{"formula": "Al₆ScCa", "sg": "P4/mmm", "case": "+3% isotropic strain within the (001) plane", "xc": "PET-OMat-S (machine-learned potential)", "strain energy [meV atom⁻¹]": 14.36, "direction-averaged in-plane stress σip (positive for tension) [GPa]": 3.866}